1. CaGe (space group Cmcm): r²SCAN energy above the ground-state hull 0.0 meV/atom, cohesive energy per atom 3.74 eV per atom, D(E_F) 0.34 per eV per atom, unenhanced Sommerfeld coefficient γ 1.60 mJ/(mol K²), volumetric mass density 3.80 g/cc
2. LiTeI4 (space group Cccm): r2SCAN+rVV10 energy above the ground-state hull 34 meV/atom, cohesive energy per atom 2.18 eV per atom, D(E_F) 0.15 per eV per atom, unenhanced Sommerfeld coefficient γ 2.10 mJ/(mol K²), volumetric mass density 4.88 g/cc, E_form (SOC) -0.512 eV per atom
3. ordered RhSn0.5Ge0.5 (space group Pmmn): r²SCAN energy above the ground-state hull 10 meV/atom, cohesive energy per atom 5.05 eV per atom, D(E_F) 0.29 per eV per atom, unenhanced Sommerfeld coefficient γ 1.36 mJ/(mol K²), volumetric mass density 9.60 g/cc, E_form (SOC) -0.538 eV per atom
4. Ni4PaLi (space group F-43m): r²SCAN energy above the ground-state hull 0.0 meV/atom, cohesive energy per atom 4.77 eV per atom, D(E_F) 0.27 per eV per atom, unenhanced Sommerfeld coefficient γ 3.84 mJ/(mol K²), volumetric mass density 9.86 g/cc, E_form (SOC) -0.364 eV per atom
5. Al3PtPd3Ge (space group R3): r²SCAN energy above the ground-state hull 38 meV/atom, cohesive energy per atom 4.90 eV per atom, D(E_F) 0.22 per eV per atom, unenhanced Sommerfeld coefficient γ 4.16 mJ/(mol K²), volumetric mass density 9.50 g/cc, E_form (SOC) -0.807 eV per atom
6. ZnCuNi2 (space group I4/mmm): r²SCAN energy above the ground-state hull 27 meV/atom, cohesive energy per atom 3.77 eV per atom, D(E_F) 0.54 per eV per atom, unenhanced Sommerfeld coefficient γ 5.12 mJ/(mol K²), volumetric mass density 9.12 g/cc
7. RuNiFeTa (space group Pmmm): r²SCAN energy above the ground-state hull 81 meV/atom, cohesive energy per atom 6.10 eV per atom, D(E_F) 0.47 per eV per atom, unenhanced Sommerfeld coefficient γ 4.48 mJ/(mol K²), volumetric mass density 12.36 g/cc, E_form (SOC) -0.214 eV per atom
8. WNi8Ir2 (space group P-1): r²SCAN energy above the ground-state hull 92 meV/atom, cohesive energy per atom 5.42 eV per atom, D(E_F) 0.95 per eV per atom, unenhanced Sommerfeld coefficient γ 24.5 mJ/(mol K²), volumetric mass density 13.52 g/cc, E_form (SOC) -0.021 eV per atom